First-principles data

| crystal | space group | case | functional | Eb of one added C atom [eV] | V(host + one C atom) − V(host) [Å3] | M_tot(host cell + one C atom) − M_tot(host cell) [μB] |
|---|---|---|---|---|---|---|
| cubic In7Pd16Th6 | Fm-3m | C_{i} | DFT-r2SCAN | 0.91 | -5.9 | 0.00 |